r2SCAN gives La₅Pb₃S (space group No. 193) an ωp of 1.25 eV, a Fermi velocity vF (rms) of 1.98 ×10⁵ m/s, a ρλ of 66.7 ×10⁻¹⁶ Ω m², a lowest free-carrier plasma energy of 1.09 eV, a maximum plasma energy ħω_p of 1.53 eV and a resistivity scaling figure of merit ρλ for the best axis of 47.3 ×10⁻¹⁶ Ω m².